Crystal, Space group, Functional, Result
Sc₂GaN₃, Immm, DFT (PBEsol), volume of the conventional unit cell (Z = 2) 128.1 Å³
TiZrB2, Amm2, DFT (r2SCAN), cell volume (8 atoms) 97.11 Å³
PdSe₂S₄Cl₂, P1̄, r2SCAN+rVV10, unit cell volume 217.4 Å³; number of atoms in the cell 9
Ta₂NiRu₃Zn₂, Pn3̄m, DFT (r2SCAN), unit cell volume (16 atoms) 226.4 Å³
PbGe11, P3m1, GFN1-xTB (tight binding), unit cell volume 306.6 Å³; number of formula units Z 1; volume per atom 25.55 Å³
Ge₅Te₆, R3̄m, r2SCAN+rVV10, "unit cell volume (hexagonal axes, Z = 3) 890.0 Å³; volume per atom 26.97 Å³"
Co4Fe3Ni, P-4m2, SevenNet-l3i5 (machine-learned potential), volume of the conventional unit cell (8 atoms) 86.90 Å³
LaAuNiZn, R3m, r2SCAN+SOC, "volume of the conventional unit cell (hexagonal axes, 12 atoms) 242.1 Å³"
Ta₄NbN₅, Amm2, LAK, unit-cell volume 222.7 Å³; number of formula units Z 2; volume per atom 11.13 Å³
BiSb₃Te₄I₄, P3m1, HSE06+D3(BJ), conventional cell volume (Z = 1) 410.1 Å³
L21 NbRu₂Al, -, PET-OMat-S (machine-learned potential), conventional cell volume 238.0 Å³; number of formula units Z 4
Sc₃Ni₈Zn₃Al₂, Pm3̄m, DFT (r2SCAN), cell volume V (Z = 1) 208.0 Å³
Y₂AlGe, P2₁/m, DFT (r2SCAN), unit cell volume 191.1 Å³; number of formula units Z 2
Sc6Zn5Si, Cmmm, DFT (PBEsol), volume of the unit cell (Z = 2) 426.1 Å³
SrScGa, P4/nmm, DFT (r2SCAN), unit cell volume (Z = 2) 172.0 Å³
V₄NiGa, Cmmm, r2SCAN+rVV10, cell volume V (Z = 2) 152.2 Å³; volume per atom 12.68 Å³